Cr2Sb2O11 in R-3m / r²SCAN+U / B_0: 39 GPa
orthorhombic Ba1 Eu1 Na1 O9 Si3 in P2_12_12_1 / r²SCAN / B_0: 77 GPa
orthorhombic Cu2 Hg1 Se2 Si1 Te2 in Fmm2 / r²SCAN+rVV10 / B_0: 61 GPa
tetragonal Ca1 Ge2 Mg4 in P4_2/mnm / r²SCAN / B_0: 50 GPa
cubic F1 Li3 Po1 in Pm-3m / r²SCAN+rVV10 / B_0: 40 GPa
hexagonal InGaO3 / PET-OMAD-S (machine-learned potential) / B_0: 179 GPa
trigonal Mn1 Se1 Te1 in P3m1 / r²SCAN+rVV10 / B_0: 39 GPa
rhombohedral Al7 As5 Sb2 in R3m / PBEsol / B_0: 65 GPa
YSc2Al3N6 in P-3m1 / PBEsol / B_0: 217 GPa
Zr2NiAs2 in P63/mmc / r²SCAN / B_0: 147 GPa
Y3Ag4Sn2Si2 in Immm / r²SCAN / B_0: 91 GPa
tetragonal F5 Rb2 Zn1 in P4/mmm / r²SCAN / B_0: 26 GPa
tetragonal Ag1 Mg2 Ni1 in P4/mmm / PBEsol / B_0: 83 GPa
hexagonal Pt3 Y1 Zn2 in P6_3/mmc / r²SCAN / B_0: 148 GPa
rhombohedral Al5 As4 Bi3 Ga2 in R3m / r²SCAN / B_0: 58 GPa
tetragonal Ag1 Ca1 Ga1 Mg1 Se4 in I-4 / SOGGA / B_0: 49 GPa
BaAuSi3 in I4mm / HSE06 / B_0: 82 GPa
orthorhombic Ga1 Ru2 Sc8 in Imm2 / r²SCAN / B_0: 84 GPa
rhombohedral Al3 Ga1 N7 Sc3 in R3m / PET-MAD-S 1.6 (machine-learned potential) / B_0: 225 GPa
hexagonal F1 Li2 Na1 S1 in P6_3/mmc / r²SCAN+rVV10 / B_0: 43 GPa
tetragonal In3 Zr1 in I4/mmm / r²SCAN / B_0: 85 GPa
orthorhombic ordered BaS0.25Se0.75 in Cmmm / PET-OMAD-S+D3(BJ) (machine-learned potential) / B_0: 44 GPa
In3GaN4 in P-43m / r²SCAN / B_0: 152 GPa
full-Heusler ScPd2Pb / r²SCAN / B_0: 122 GPa
tetragonal B2 Ir5 Sc2 Si1 in P4/mbm / r²SCAN / B_0: 265 GPa
orthorhombic Ag1 Y2 in Cmcm / r²SCAN / B_0: 56 GPa
tetragonal Pd7 Zr1 in I4/mmm / r²SCAN / B_0: 180 GPa
Cd2Pb2As3P in C2 / r²SCAN+rVV10 / B_0: 53 GPa
cubic Li6 W1 in Fm-3m / PET-OMAD-S (machine-learned potential) / B_0: 25 GPa
orthorhombic Al1 Ba3 In1 Si2 in Imm2 / r²SCAN / B_0: 37 GPa
orthorhombic Sb2 Zn1 in Pbca / r²SCAN / B_0: 44 GPa
Sr3Ca6Sn2GeS12 in Pmm2 / r²SCAN+rVV10 / B_0: 57 GPa